{"formula": "orthorhombic KCu2NbS4", "sg": "No. 40", "xc": "DFT-r2SCAN", "normalized first moment of the occupied S 3p projected density of states about the VBM [eV]": -3.08}
{"formula": "orthorhombic BaSrGaSi", "sg": "No. 38", "xc": "DFT-r2SCAN", "450 nm reflectance [%]": 39, "550 nm reflectance [%]": 41, "633 nm reflectance [%]": 43, "650 nm reflectance [%]": 43}
{"formula": "rock-salt BaO", "sg": "Fm-3m", "xc": "AM05", "unit-cell edge length a [angstrom]": 5.513, "lab value": "a = 5.523 Å (face-centred cubic)"}
{"formula": "hexagonal Mo2Ga2C", "sg": "No. 194", "case": "Cu in dilute solid solution", "xc": "DFT-r2SCAN", "remark": "it replaces Ga", "solution energy at the solubility limit [eV]": 1.44, "volume difference relative to the pure host [Å³ per solute atom]": -4.2}
{"formula": "trigonal AuNi2InSn4", "sg": "No. 164", "case": "-0.5% (11-20) biaxial strain", "xc": "DFT-r2SCAN", "unit-cell edge length a [angstrom]": 4.228, "lattice parameter c [angstrom]": 10.58, "ρ_calc [g/cc]": 9.125, "mean NN distance [angstrom]": 2.634, "minimum distance from In to its nearest neighbors [angstrom]": 2.648, "longest center-to-vertex distance in the In coordination polyhedron [angstrom]": 2.648}
{"formula": "hexagonal La3Pt2NiIn3", "sg": "No. 189", "xc": "DFT-PBEsol", "density of states N(E) averaged over approximately E_F ± 0.4 eV [states/eV per atom]": 0.682}
{"formula": "triclinic C4H20Cl6Ir2O6", "sg": "No. 2", "case": "under 4 GPa", "xc": "TASK", "calculated band-gap energy [eV]": 2.7}
{"formula": "trigonal PtSnTe3S", "sg": "No. 156", "case": "uniaxial strain ∥ [11-20]: +1%, transverse dimensions constant", "xc": "rVV10", "density of states N(E) averaged over approximately E_F ± 0.2 eV [states/eV per atom]": 0.520, "strain energy [meV/atom]": 0.805, "uniaxial normal stress (compression negative) [GPa]": 0.935}
{"formula": "trigonal Ta2VTe2Se4", "sg": "No. 156", "xc": "r2SCAN+rVV10", "first-neighbor distance r(Ta–Se) [angstrom]": 2.61, "first-neighbor distance r(V–Te) [angstrom]": 2.68}
{"formula": "LaRhSn2", "sg": "Cmcm", "xc": "DFT-r2SCAN", "mean Bader effective charge Q_B of La [e]": 1.44, "mean Bader effective charge Q_B of Rh [e]": -1.10, "mean Bader effective charge Q_B of Sn [e]": -0.17}
{"formula": "Ta2SnO6", "sg": "C2/c", "case": "-4.5% biaxial strain in the (010) plane", "xc": "DFT-r2SCAN", "calculated band-gap energy [eV]": 2.1}
{"formula": "GeP7", "sg": "P21/c", "xc": "HSE06 + spin-orbit coupling", "intrinsic Seebeck coefficient at 600 K with DOS scattering [μV K⁻¹]": 712, "intrinsic Seebeck coefficient at 900 K with DOS scattering [μV K⁻¹]": 511}
{"formula": "tetragonal NaAgAl2Te4", "sg": "No. 82", "xc": "r2SCAN+rVV10 shifted to the HSE06 gap", "calculated onset–gap separation (E_onset − E_gap) [eV]": 0.22, "photon energy at which the direct absorption coefficient reaches 10 μm⁻¹ [eV]": 3.19, "α_direct at λ = 589 nm [per μm]": 0.00, "photovoltaic efficiency limit of a 0.5 μm film from direct optical transitions [%]": 10.3}
{"formula": "antifluorite Na2Se", "sg": "No. 225", "xc": "optB86b-vdW", "E_form [eV atom⁻¹]": -1.1, "lab value": "formation enthalpy = -82 kcal/mol (CaF2 type, 298 K)"}
{"formula": "tetragonal Hf2RuGe2", "sg": "No. 127", "xc": "DFT-r2SCAN", "bulk modulus [GPa]": 175}
{"formula": "Pt(111)/LaSn3(110) interface, fit 2", "xc": "r2SCAN+rVV10", "work of separation per unit area [J m-2]": 3.01, "shortest interatomic distance across the interface [angstrom]": 2.66, "contact potential across the interface [eV]": 2.54}
{"formula": "orthorhombic Cs4Cu2BiAs", "sg": "No. 38", "xc": "r2SCAN+rVV10", "electric field gradient V_zz at Cu [×10²¹ V/m²]": -8.16, "asymmetry parameter η of the Cu EFG tensor": 0.17, "absolute value of the nuclear quadrupole coupling constant of copper [MHz]": 43.4, "frequency of the uppermost Cu NQR line [MHz]": 21.8, "electric field gradient V_zz at Bi [×10²¹ V/m²]": -9.98, "asymmetry parameter η of the Bi EFG tensor": 0.48}
{"formula": "rhombohedral BaRhPt2Ga4", "sg": "No. 166", "case": "substitutional palladium on the rhodium site, 1 in every 4 substituted", "xc": "DFT-r2SCAN", "density of states N(E) averaged over approximately E_F ± 0.4 eV [states/eV per atom]": 0.371}
{"formula": "L12 Ni3Co", "sg": "No. 221", "xc": "DFT-r2SCAN", "remark": "doubtful: the cells may be in different spin or electronic states, so their differences needn't come from the stated change; without LO-TO splitting", "top zone-centre optical mode [cm-1]": 293}
{"formula": "ordered Hf0.5Zr0.5O2", "sg": "No. 7", "case": "lanthanum–yttrium defect pair (La_Zr–Y_Hf), modeled as an ordered alloy", "xc": "DFT-HSE06", "remark": "the host may rearrange around La_Zr–Y_Hf(+1)", "donor level (0/+) above E_v [eV]": 0.65, "donor level (0/+) below E_c [eV]": 4.93}
{"formula": "monoclinic Na2ScAsSe2S2", "sg": "No. 10", "xc": "optPBE-vdW", "calculated minimum vertical band gap [eV]": 1.602}
{"formula": "triclinic C10H16N6O4S", "sg": "No. 2", "xc": "r2SCAN+rVV10", "electron density-of-states effective mass [m₀]": 11, "N_C (300 K) [cm⁻³]": 9.1e+20, "CB1–CB2 separation [eV]": 0.01, "valence-band hole effective mass [m₀]": 3.5, "hole DOS mass m_dh [m₀]": 5.5, "VB effective density of states at room temperature [cm⁻³]": 3.3e+20}
{"formula": "trigonal Ta3C2", "sg": "No. 164", "xc": "DFT-r2SCAN", "CIE L*": 76, "a* (CIELAB colour)": 1, "CIE b*": 0.00, "CIELAB chroma C*": 1}
{"formula": "tetragonal FePtP", "sg": "No. 129", "xc": "DFT-r2SCAN", "magnitude of the Fe spin magnetic moment with spin-orbit coupling [Bohr magnetons]": 1.66}
{"formula": "BaNb5O8", "sg": "P4/m", "xc": "DFT-r2SCAN", "volume [A^3/atom]": 13}
{"formula": "trigonal AgSbTeO6", "sg": "No. 163", "xc": "DFT-r2SCAN", "electron effective mass in the ab plane [m₀]": 0.31, "electron effective mass along the c axis [m₀]": 0.46}
{"formula": "SbPbF7", "sg": "P-1", "case": "at 4 GPa", "xc": "DFT-HSE06", "CBM effective mass [m₀]": 1.03}
{"formula": "monoclinic ZrCu3Ge2", "sg": "No. 12", "xc": "DFT-r2SCAN", "product of resistivity and electron mean free path along the least favourable axis [×10⁻¹⁶ Ω m²]": 24.7}
{"formula": "HfZr3N", "sg": "Pm-3m", "xc": "DFT-r2SCAN", "elastic shear modulus [GPa]": 77.1, "elastic modulus (E) [GPa]": 196, "negative ratio of transverse to axial strain": 0.27, "ρ_calc [g/cc]": 8.23, "bulk modulus under hydrostatic loading [GPa]": 142, "universal anisotropy": 0.27}
{"formula": "cubic ZrRuPtZn", "sg": "No. 216", "xc": "DFT-r2SCAN", "volume [A^3/atom]": 16}
{"formula": "tetragonal NiAuIn4 (101) surface", "sg": "No. 123", "case": "without spin polarization", "xc": "DFT-r2SCAN", "WF [eV]": 4.2}
{"formula": "rhombohedral Ca3WO6", "sg": "No. 148", "case": "conduction-band electrons", "xc": "HSE06 + spin-orbit coupling", "S at carrier concentration 1e+18 cm⁻³ and T = 600 K [μV K⁻¹]": -733, "S at carrier concentration 1e+19 cm⁻³ and T = 600 K [μV K⁻¹]": -535, "S at carrier concentration 1e+20 cm⁻³ and T = 600 K [μV K⁻¹]": -337, "S at carrier concentration 1e+21 cm⁻³ and T = 600 K [μV K⁻¹]": -140}